Compound; Symmetry; Functional; Result
SrY2In2; P4/mbm; DFT-r2SCAN; "unit-cell volume 301.4 Å³; number of formula units Z 2; volume per atom 30.14 Å³"
alpha-VIr; Cmmm; DFT-PBE; "volume of the unit cell (Z = 4) 110.5 Å³; volume per atom 13.81 Å³"